DFT results

With PET-OMAD-S+D3(BJ) (machine-learned potential), we obtain for scheelite-type strontium molybdate (I4_1/a) a volume of the conventional unit cell (Z = 4) of 335.0 Å³.
Calculations on YLuV2O8 (I-4) with r²SCAN yield a unit cell volume (24 atoms) of 277.3 Å³.
Calculations on smithsonite (zinc carbonate) with r2SCAN+D3(BJ)-ATM yield a unit cell volume (hexagonal axes, Z = 6) of 278.7 Å³.
With PET-MAD-S 1.6 (machine-learned potential), we obtain for N2TaZr (P-6m2) a unit cell volume of 44.79 Å³ and a number of formula units Z of 1.
With r²SCAN, we obtain for Hf5In2B8 (P-6m2) a cell volume (15 atoms) of 187.1 Å³.
Calculations on LiO8Pa3 (Pm-3m) with HSE06 yield a unit cell volume of 148.4 Å³ and a number of formula units Z of 1.
Calculations on K2SrPbGe2O7 (P3) with LDA yield a unit cell volume of 221.4 Å³ and a number of atoms in the cell of 13.
With r²SCAN, we obtain for RbZnSb (P-6m2) a unit cell volume (3 atoms) of 101.4 Å³.
Calculations on Ca2O10Pb3Ti (P-1) with MACE-MPA-0+D3(BJ) (machine-learned potential) yield a volume of the conventional unit cell (16 atoms) of 222.7 Å³.
With PET-OMat-S (machine-learned potential), we obtain for TaCuGe2 (P4/nmm) a cell volume of 123.9 Å³ and a number of formula units Z of 2.
Calculations on NaCu2InTiSe4 (P-42m) with PET-OMat-S (machine-learned potential) yield a unit-cell volume of 244.7 Å³ and a number of formula units Z of 1.
Calculations on AlIn3N6Sc2 (P3m1) with PET-MAD-S 1.6 (machine-learned potential) yield a unit cell volume of 136.8 Å³ and a number of atoms in the cell of 12.